DFT results

When Ce3N2O (Immm) is calculated with r²SCAN, the conventional cell volume (Z = 2) is 195.0 Å³.

We ran PBEsol on Sr4Au6AlGa (Fmm2) and found that its conventional cell volume is 1176 Å³ and its number of formula units Z is 4.

When Pt3S2Te4 (R3) is calculated with PBEsol, the conventional cell volume (hexagonal axes, Z = 3) is 592.5 Å³ and the volume per atom is 21.94 Å³.

We ran MACE-MPA-0 (machine-learned potential) on tetragonal double perovskite Ba2O6TaY and found that its conventional cell volume (Z = 2) is 311.2 Å³.

When C3Hf2Zr (Immm) is calculated with PBEsol, the conventional cell volume (12 atoms) is 148.6 Å³ and the volume per atom is 12.38 Å³.

We ran HISS on GeIr3 (I4/mcm) and found that its conventional cell volume (16 atoms) is 222.2 Å³.

When BaCaSr2Te4 (P2/m) is calculated with r²SCAN, the conventional cell volume is 304.5 Å³, the number of formula units Z is 1 and the volume per atom is 38.06 Å³.

We ran PET-OMat-S (machine-learned potential) on As2CuNiSr (I-4m2) and found that its conventional cell volume is 183.3 Å³ and its number of formula units Z is 2.

When ordered Ge0.9375Si0.0625 (Pm) is calculated with Tersoff (force field), the conventional cell volume is 359.2 Å³ and the number of atoms in the cell is 16.

When N2NbZr (Pmmn) is calculated with PBEsol, the conventional cell volume is 88.95 Å³ and the number of formula units Z is 2.

We ran SevenNet-0 (machine-learned potential) on ClPS2Zn4 (I4/mmm) and found that its conventional cell volume is 293.2 Å³, its number of atoms in the cell is 16 and its volume per atom is 18.33 Å³.

We ran r²SCAN on Na3O8V (I-42m) and found that its conventional cell volume is 275.1 Å³ and its number of formula units Z is 2.

When rock salt SeSn (Fm-3m) is calculated with r²SCAN, the conventional cell volume (8 atoms) is 217.0 Å³.

When HfIrSn (F-43m) is calculated with optB88-vdW, the conventional cell volume is 257.3 Å³ and the number of formula units Z is 4.

When VCrPd6 (P4/mmm) is calculated with r²SCAN, the conventional cell volume (8 atoms) is 117.4 Å³.

When Ga2Al2PAs3 (R3m) is calculated with GFN1-xTB (tight binding), the conventional cell volume (hexagonal axes) is 538.7 Å³ and the number of formula units Z is 3.

When C3Li5S2 (P-3m1) is calculated with PBE, the conventional cell volume (Z = 2) is 287.8 Å³.

We ran HISS on ordered Sn0.25Ge0.125Si0.625 (P-42m) and found that its conventional cell volume (8 atoms) is 187.3 Å³.

When CGaRe2 (P6_3/mmc) is calculated with PBEsol, the conventional cell volume is 98.62 Å³ and the number of formula units Z is 2.

We ran CHGNet 0.3.0+D3(BJ) (machine-learned potential) on AlCuS2 (Cm) and found that its conventional cell volume is 144.3 Å³ and its number of atoms in the cell is 8.

We ran SevenNet-0 (machine-learned potential) on BiCu2Mg2Sb (P-4m2) and found that its conventional cell volume is 255.2 Å³ and its number of atoms in the cell is 12.

We ran BEEF-vdW on AlBa4Li3P2 (R3m) and found that its conventional cell volume (hexagonal axes, Z = 3) is 971.4 Å³ and its volume per atom is 32.38 Å³.

We ran r²SCAN on Br3PbTl (Pnma) and found that its conventional cell volume is 677.0 Å³ and its number of atoms in the cell is 20.

We ran GFN1-xTB (tight binding) on Al5GaP4As2 (Cm) and found that its conventional cell volume is 518.9 Å³ and its number of formula units Z is 2.